First-principles data

formula	space group	method	remark	result
Ti$_5$NiBPb$_2$	Amm2, orthorhombic	DFT-LDA	doubtful	conventional cell volume (18 atoms) 284.2 Å³; volume per atom 15.79 Å³
Y4MgCdGe4	P4/mbm	r2SCAN meta-GGA	-	conventional cell volume (20 atoms) 447.4 Å³
Y$_2$Ni$_4$Si$_2$AsP	Amm2, orthorhombic	BLYP	-	conventional cell volume 317.1 Å³; number of atoms in the cell 20; volume per atom 15.86 Å³
Ag4Hf3S8	P4332	r2SCAN meta-GGA	-	conventional cell volume (60 atoms) 1278 Å³; volume per atom 21.30 Å³
BeBrCl	Ima2, orthorhombic	PET-OMAD-S+D3(BJ) (machine-learned potential)	-	conventional cell volume (12 atoms) 273.0 Å³
Ta$_3$NbSe$_3$S$_3$	Pm, monoclinic	DFT (PBEsol)	-	conventional cell volume (10 atoms) 183.5 Å³
lanthanum(III) oxide	R$\bar{3}$c, rhombohedral	r2SCAN meta-GGA	-	conventional cell volume (hexagonal axes, 30 atoms) 528.9 Å³
molybdic oxide	Cc, monoclinic	DFT (PBEsol)	-	conventional cell volume 222.5 Å³; number of atoms in the cell 16
BaSrMg$_2$SeS$_3$	Pmm2, orthorhombic	r2SCAN+D3(BJ)	-	conventional cell volume 198.1 Å³; number of formula units Z 1
rhombohedral barium bismuth oxide	-	rMS-RPBEl	-	conventional cell volume (hexagonal axes, 30 atoms) 513.7 Å³; volume per atom 17.12 Å³
Ga$_3$BP$_4$	P$\bar{4}$3m, cubic	DFT (PBEsol)	-	conventional cell volume 141.8 Å³; number of atoms in the cell 8; volume per atom 17.73 Å³
LaAg$_5$	F$\bar{4}$3m, cubic	r2SCAN meta-GGA	-	conventional cell volume 491.0 Å³; number of formula units Z 4
SiGe5N8	Pm	PET-OMat-S (machine-learned potential)	-	conventional cell volume 172.7 Å³; number of formula units Z 1; volume per atom 12.33 Å³
ScInTa$_2$O$_8$	P2, monoclinic	r2SCAN meta-GGA	-	conventional cell volume (Z = 1) 143.4 Å³
tungstic oxide	P6mm, hexagonal	r2SCAN+U	-	conventional cell volume 182.0 Å³; number of atoms in the cell 12
L10 iron palladium	P4/mmm, tetragonal	DFT (PBEsol)	-	conventional cell volume 26.31 Å³; number of formula units Z 1; volume per atom 13.16 Å³
Ta3O2	Aem2	r2SCAN meta-GGA	-	conventional cell volume (40 atoms) 568.4 Å³
niobium triselenide	P2$_1$/m, monoclinic	BEEF-vdW	-	conventional cell volume 560.4 Å³; number of atoms in the cell 24
HfGeF8	C2/c	r2SCAN meta-GGA	-	conventional cell volume (Z = 4) 548.4 Å³
MgCd$_3$S$_4$	P$\bar{4}$3m, cubic	r2SCAN+rVV10	-	conventional cell volume 195.0 Å³; number of formula units Z 1
CaZnO2	R-3m	r2SCAN meta-GGA	-	conventional cell volume (hexagonal axes, Z = 6) 277.8 Å³; volume per atom 11.57 Å³
zirconium(IV) sulfide	P$\bar{3}$m1, trigonal	PBE+D3(BJ)	-	conventional cell volume 65.36 Å³; number of formula units Z 1
KLiBa$_2$Ir$_2$O$_9$	P6$_3$/mmc, hexagonal	r2SCAN meta-GGA	-	conventional cell volume (30 atoms) 424.8 Å³
HfGeTe	P4/nmm, tetragonal	DFT-LDA	-	conventional cell volume (Z = 2) 121.5 Å³; volume per atom 20.24 Å³
SrIn2S4	I422	DFT (PBEsol)	-	conventional cell volume 352.7 Å³; number of atoms in the cell 14
indium(II) selenide	P$\bar{1}$, triclinic	PBE+D3(BJ)	-	conventional cell volume (Z = 2) 102.9 Å³; volume per atom 25.72 Å³
In$_5$AlAs$_3$P$_3$	P3m1, trigonal	vdW-DF3-opt2	-	conventional cell volume 317.1 Å³; number of atoms in the cell 12; volume per atom 26.42 Å³
ordered Zn$_{0.25}$Cd$_{0.75}$S	P1, triclinic	MACE-MPA-0 (machine-learned potential)	-	conventional cell volume (8 atoms) 197.2 Å³
LiCoF4	P21/c	PBE+U	-	conventional cell volume (Z = 2) 133.4 Å³; volume per atom 11.12 Å³
MoPtNi2	Pmm2	revTPSS	-	conventional cell volume 50.94 Å³; number of formula units Z 1
HfZrTi$_6$Si$_8$	Cmmm, orthorhombic	DFT (PBE)	-	conventional cell volume (32 atoms) 496.7 Å³
Ca$_2$PdPt$_4$Sn$_3$	P$\bar{4}$m2, tetragonal	r2SCAN meta-GGA	-	conventional cell volume (Z = 1) 208.4 Å³